Simulation summary

V4WRu3 (Pmmm); r²SCAN; ρλ along the worst axis: 12.5 ×10⁻¹⁶ Ω m²; spin polarization of the current: 15 %
Y4W2Al3C3 (#15); r²SCAN; ρλ along the worst axis: 52.1 ×10⁻¹⁶ Ω m²
Y4Zr2Sn3N3 (#15); r²SCAN; ρλ along the worst axis: 60.5 ×10⁻¹⁶ Ω m²
La3SbP (#62); r²SCAN+rVV10; ρλ along the worst axis: 101 ×10⁻¹⁶ Ω m²; spin polarization of the current: 17 %